DFT results

| compound | space group | functional | result |
|---|---|---|---|
| LuAgRb₂F₆ | Fm-3m | SCAN+rVV10 | unit-cell volume 719.5 Å³; number of formula units Z 4 |
| CdInAs₂ | P2/m | HSE | volume of the unit cell (4 atoms) 97.59 Å³; volume per atom 24.40 Å³ |
| cubic perovskite SRO | - | GGA-PBE | cell volume V (5 atoms) 62.24 Å³ |
| YPbCl₅ | P-1 | r2SCAN+rVV10 | unit cell volume (14 atoms) 350.8 Å³ |
| InNi₃Zr₃Sb₂ | Imm2 | DFT-LDA | unit-cell volume 325.6 Å³; number of formula units Z 2 |
| Hf₂MgO₅ | Cmcm | GGA-PBEsol | volume of the unit cell 421.9 Å³; number of atoms in the cell 32 |
| MoNdN₃ | R-3c | r²SCAN | volume of the conventional unit cell (hexagonal axes, 30 atoms) 370.8 Å³ |
| La₅SrSe₈ | I-4 | r2SCAN+rVV10 | conventional cell volume 750.4 Å³; number of atoms in the cell 28 |
| Lu₃S₄ | C2/m | HSE | conventional cell volume 317.6 Å³; number of formula units Z 2; volume per atom 22.69 Å³ |
| MgMoF8 | P-1 | r2SCAN+rVV10 | unit cell volume 279.4 Å³; number of atoms in the cell 20; volume per atom 13.97 Å³ |
| Ga₅PAs₃Sb | Imm2 | GGA-PBEsol | unit cell volume (20 atoms) 464.6 Å³ |
| anatase titanium dioxide | I4₁/amd | GFN1-xTB (tight binding) | cell volume V 122.1 Å³; number of atoms in the cell 12 |
| Cr₂Ta₄C₃ | P3m1 | r2SCAN+rVV10 | cell volume V (Z = 1) 111.5 Å³ |
| SrTiO3 | R3m | GGA-PBE | unit cell volume (hexagonal axes, 15 atoms) 184.6 Å³ |
| hcp cobalt | P6₃/mmc | WC | cell volume (2 atoms) 20.84 Å³ |
| In₂ZnY | C2/m | HSE | unit-cell volume (Z = 2) 180.7 Å³ |
| YInSe2 | R3m | HSE | cell volume V (hexagonal axes) 346.8 Å³; number of formula units Z 3 |
| RhOsFeGe | F-43m | GGA-PBEsol | unit cell volume (16 atoms) 211.8 Å³ |
| Nb₂CN | Imm2 | GGA-PBEsol | conventional cell volume (8 atoms) 87.61 Å³ |
| GeSiO₄ | P-6m2 | SevenNet-0 (machine-learned potential) | unit-cell volume 229.7 Å³; number of formula units Z 2 |
| SnGe₇ | P-4m2 | rMS-RPBEl | conventional cell volume 199.3 Å³; number of atoms in the cell 8; volume per atom 24.92 Å³ |
| CoTiSi | Pnma | DFT-LDA | unit cell volume 148.5 Å³; number of formula units Z 4 |
| Be₂Ta | P6₃/mmc | r²SCAN | volume of the unit cell (Z = 4) 137.5 Å³ |
| SnPb₃Se₄ | C2/m | r2SCAN+rVV10 | unit cell volume (16 atoms) 454.7 Å³ |